Crystal	Theory	Remark	Result
antiperovskite Ti3AlN(100)/tetragonal InGaSb2(001) [zincblende (100)]	r²SCAN+rVV10 with HSE06 band edges	this method failed a lab check: a barrier's change between two metals on one substrate	electron Schottky barrier 0.08 eV; hole Schottky barrier 0.03 eV
CoAl on InP(110)	r²SCAN with HSE06 band edges	this method failed a lab check: a barrier's change between two contacts on one III–V crystal; this method failed a lab check: a barrier's change between two nitrides or other such compounds on Si or Ge	electron Schottky barrier 0.321 eV; hole Schottky barrier 1.02 eV
SiGe(110) with an AuGa overlayer	r²SCAN with HSE06 band edges	this method failed its lab check	electron Schottky barrier 0.88 eV; hole Schottky barrier 0.16 eV
Si(100) with a La2Sn5 overlayer	r²SCAN with HSE06 band edges	this method failed its lab check	electron Schottky barrier 0.27 eV; hole Schottky barrier 0.85 eV
ZrFe2 on 4H-SiC(000-1)	r²SCAN with HSE06 band edges	this method failed its lab check	electron Schottky barrier 1.70 eV; hole Schottky barrier 1.43 eV
tetragonal W5Si3(110)/monoclinic HfO2(10-1)	r²SCAN+rVV10 with HSE06 band edges	this method failed a lab check: a barrier's change between two metals on one substrate	electron Schottky barrier 1.95 eV; hole Schottky barrier 3.72 eV
β-WP2(010)/tetragonal CuGaS2(101)	r²SCAN+rVV10 with HSE06 band edges	this method failed a lab check: a barrier's change between two metals on one substrate	electron Schottky barrier 1.07 eV; hole Schottky barrier 1.11 eV
amorphous Zr0.7P0.3O1.31N0.56 on monolayer WSe2	r²SCAN with hybrid band edges	a learned potential made the glass; this method failed its lab check	conduction band discontinuity (Zr0.7P0.3O1.31N0.56 relative to WSe2) 0.914 eV; valence band discontinuity (hole barrier) 1.806 eV
hexagonal Cr2AlC(10-10)/tetragonal ZnGeAs2(101)	r²SCAN+rVV10 with HSE06 band edges	this method failed a lab check: a barrier's change between two metals on one substrate	electron Schottky barrier 0.65 eV; hole Schottky barrier 0.38 eV
AlN(0001) with a HfAl3 overlayer	r²SCAN with HSE06 band edges	this method failed its lab check	electron Schottky barrier 2.94 eV; hole Schottky barrier 2.67 eV
P63/mmc Hf2S(0001) on P43212 ZnP2(001)	r²SCAN+rVV10 with HSE06 band edges	this method failed a lab check: a barrier's change between two metals on one substrate	electron Schottky barrier 0.740 eV; hole Schottky barrier 1.39 eV
Ge(100) with a Eu overlayer	r²SCAN with HSE06 band edges	-	electron Schottky barrier 0.271 eV; hole Schottky barrier 0.382 eV